Simulation summary

At the r2SCAN level, La3In2Ga3O12 (space group Ia-3d, no. 230) shows an energy above hull of 0.0 meV/atom, a cohesive energy of 5.67 eV/atom and a density of 6.39 g/cm³.
At the r2SCAN+rVV10 level, W3Te2Se2S2 (space group P3m1, no. 156) shows an energy above hull of 81 meV/atom, a cohesive energy of 5.11 eV/atom, a density of 8.66 g/cm³ and a formation energy with spin-orbit coupling of -0.441 eV/atom.
According to r2SCAN+rVV10, CaPa2Se6 (space group C2/m, no. 12) has an energy above hull of 61 meV/atom, a cohesive energy of 5.19 eV/atom, a density of 5.49 g/cm³ and a formation energy with spin-orbit coupling of -1.640 eV/atom.
According to r2SCAN+rVV10, Li2PbSnCl6 (space group R3, no. 146) has an energy above hull of 31 meV/atom, a cohesive energy of 3.39 eV/atom, a density of 3.86 g/cm³ and a formation energy with spin-orbit coupling of -1.590 eV/atom.
According to r2SCAN, Na3Bi2MnS6 (space group C2/m) has an energy above hull of 48 meV/atom, a cohesive energy of 3.32 eV/atom, a density of 4.57 g/cm³ and a formation energy with spin-orbit coupling of -0.860 eV/atom.
According to r2SCAN+rVV10, C5H5Br3GaN (space group P2_1/c, no. 14) has an energy above hull of 138 meV/atom, a cohesive energy of 4.47 eV/atom and a density of 2.69 g/cm³.
According to r2SCAN+U, CaMnF6 (space group R-3) has an energy above hull of 0.0 meV/atom and a density of 3.13 g/cm³. Measurements on it find a density of 3.07 g/cm³ (LiSbF6 type, powder, X-ray density).
According to r2SCAN+U, SrScPuO6 (space group P-31c, no. 163) has an energy above hull of 74 meV/atom and a density of 5.73 g/cm³.
At the r2SCAN+U level, Ba2AlV2F11 (space group P3_2, no. 145) shows an energy above hull of 44 meV/atom and a density of 4.57 g/cm³.
At the r2SCAN+rVV10 level, C4H8MoNO3S2 (space group P2_1, no. 4) shows an energy above hull of 185 meV/atom, a cohesive energy of 4.49 eV/atom and a density of 2.13 g/cm³.
At the r2SCAN+rVV10 level, Na3Tl3CaI8 (space group R-3m, no. 166) shows an energy above hull of 24 meV/atom, a cohesive energy of 2.85 eV/atom, a density of 4.91 g/cm³ and a formation energy with spin-orbit coupling of -1.186 eV/atom.
At the r2SCAN+rVV10 level, C9H9N3O4 (space group P-1, no. 2) shows an energy above hull of 303 meV/atom, a cohesive energy of 4.92 eV/atom and a density of 1.56 g/cm³.
At the r2SCAN+rVV10 level, TlInPaBr6 (space group P-31c, no. 163) shows an energy above hull of 44 meV/atom, a cohesive energy of 3.60 eV/atom, a density of 4.92 g/cm³ and a formation energy with spin-orbit coupling of -1.274 eV/atom.
At the r2SCAN+U+rVV10 level, Fr3Fe2Cl9 (space group P6_3/mmc, no. 194) shows an energy above hull of 0.0 meV/atom, a density of 4.42 g/cm³ and a formation energy with spin-orbit coupling of -1.666 eV/atom.
At the r2SCAN level, RbY(SO4)2 (space group P-3, no. 147) shows an energy above hull of 21 meV/atom, a cohesive energy of 5.05 eV/atom and a density of 3.08 g/cm³.
At the r2SCAN+U level, monoclinic double perovskite Lu2NiMnO6 shows an energy above hull of 0.0 meV/atom and a density of 8.83 g/cm³.
At the r2SCAN level, NaLiCdF4 (space group Imma) shows an energy above hull of 68 meV/atom, a cohesive energy of 3.78 eV/atom and a density of 3.96 g/cm³.
According to r2SCAN, SrHgO2 (space group R-3m, no. 166) has an energy above hull of 0.0 meV/atom, a cohesive energy of 3.84 eV/atom, a density of 6.58 g/cm³ and a formation energy with spin-orbit coupling of -1.864 eV/atom.
At the r2SCAN+U+rVV10 level, RbBiCrCl6 (space group C2) shows an energy above hull of 51 meV/atom, a density of 3.29 g/cm³ and a formation energy with spin-orbit coupling of -1.412 eV/atom.
At the r2SCAN level, CsPbNpO6 (space group Imma, no. 74) shows an energy above hull of 72 meV/atom, a cohesive energy of 4.78 eV/atom, a density of 6.67 g/cm³ and a formation energy with spin-orbit coupling of -2.023 eV/atom.
At the r2SCAN+rVV10 level, C12H16FeN6O2S2 (space group P-1, no. 2) shows an energy above hull of 209 meV/atom, a cohesive energy of 4.67 eV/atom and a density of 1.70 g/cm³.
According to r2SCAN, BaCa(HPO4)2 (space group P21/c) has an energy above hull of 0.0 meV/atom, a cohesive energy of 5.34 eV/atom and a density of 3.65 g/cm³.
According to r2SCAN+rVV10, NdTmH2Br4 (space group P-6m2, no. 187) (remark: 4f levels left out) has an energy above hull of 16 meV/atom and a density of 5.84 g/cm³.
At the r2SCAN+rVV10 level, Sr2AgBiS4 (space group P2/m, no. 10) shows an energy above hull of 76 meV/atom, a cohesive energy of 4.08 eV/atom, a density of 5.23 g/cm³ and a formation energy with spin-orbit coupling of -1.292 eV/atom.
At the r2SCAN level, BaAsO3 (space group P1, no. 1) shows an energy above hull of 81 meV/atom, a cohesive energy of 4.94 eV/atom and a density of 4.67 g/cm³.
According to r2SCAN, Ba3Lu2IrO9 (space group P-3m1) has an energy above hull of 0.0 meV/atom, a cohesive energy of 6.00 eV/atom, a density of 8.18 g/cm³ and a formation energy with spin-orbit coupling of -2.837 eV/atom.
According to r2SCAN, SnTcF6 (space group R-3, no. 148) has an energy above hull of 1 meV/atom, a cohesive energy of 4.27 eV/atom, a density of 4.24 g/cm³ and a formation energy with spin-orbit coupling of -2.412 eV/atom.
At the r2SCAN+rVV10 level, C17H15BrO (space group P2_1, no. 4) shows an energy above hull of 177 meV/atom, a cohesive energy of 5.07 eV/atom and a density of 1.53 g/cm³.
At the r2SCAN+rVV10 level, Rb2BaSnSe4 (space group I-42m) shows an energy above hull of 10 meV/atom, a cohesive energy of 3.66 eV/atom, a density of 4.72 g/cm³ and a formation energy with spin-orbit coupling of -1.385 eV/atom.
According to r2SCAN+U, CrHfVO6 (space group P4_2nm, no. 102) has an energy above hull of 95 meV/atom, a density of 6.53 g/cm³ and a formation energy with spin-orbit coupling of -2.782 eV/atom.
According to r2SCAN+rVV10, SrSn2Se3 (space group Pmc21) has an energy above hull of 108 meV/atom, a cohesive energy of 3.84 eV/atom, a density of 5.53 g/cm³ and a formation energy with spin-orbit coupling of -1.000 eV/atom.
According to r2SCAN+rVV10, Gd(NO3)3·6H2O (space group P-1, no. 2) has an energy above hull of 0.0 meV/atom, a cohesive energy of 3.98 eV/atom and a density of 2.56 g/cm³. In the lab, it shows a density of 2.33 g/cm³.